Computed values

| crystal | space group | method | remark | total magnetic moment per formula unit [μB] |
|---|---|---|---|---|
| Cu2NiSn3S8 | R-3m | r2SCAN+rVV10 | - | 0.00 |
| MnCo3Pd | Imm2 | HISS | doubtful: the result may owe much to the strain of another method's geometry; another spin order may be lower | 9.88 |
| Fe7Pb | I4/mmm | DFT-r2SCAN | another spin order may be lower | 18.65 |
| RuRhNi2Cu8 | I4/mmm | DFT-r2SCAN | another spin order may be lower | 2.34 |
| EuSiN2 | P3m1 | r2SCAN+rVV10 | another spin order may be lower | 6.95 |
| Ru4Pd2Ag7Zn2Ge3 | P4/mmm | DFT-PBEsol | - | 0.00 |
| zinc titanium nitride | Cm | r2SCAN+rVV10 | - | 0.00 |
| Sr7Ti9P4O16 | I4mm | DFT-r2SCAN | - | 0.00 |
| CrAg2 | I4/mmm | DFT-r2SCAN | - | 0.00 |
| smithsonite (zinc(II) carbonate) | - | r2SCAN+rVV10 | - | 0.00 |
| ScHf3N5 | P-1 | r2SCAN+rVV10 | - | 0.00 |
| Y3Au2 | P4/mbm | DFT-PBE | - | 0.00 |
| NaTi3N4 | R-3m | DFT-r2SCAN | - | 0.00 |
| PdCrW2O8 | Cmmm | DFT-r2SCAN | - | 2.00 |
| NiTa2Se5 | Cmcm | r2SCAN+rVV10 | - | 0.00 |
| YBi15O24 | Pm | r2SCAN+rVV10 | - | 0.00 |
| calcium copper titanium oxide | Im-3 | DFT-PBEsol | - | 0.00 |
| Ca3MgS4 | Pm-3m | r2SCAN+rVV10 | - | 0.00 |
| HfNb5S8 | Pm | DFT-r2SCAN | - | 0.00 |
| Ca2ScReO6 | Fm-3m | AM05 | doubtful | 0.00 |
| LiFePO4 | Pnma | PBE0 | not the ground state | 4.00 |
| Mn3CoNi2 | P4/mmm | DFT-HSE06 | - | 14.24 |
| Tl2PbS2 | R-3m | r2SCAN+rVV10 | - | 0.00 |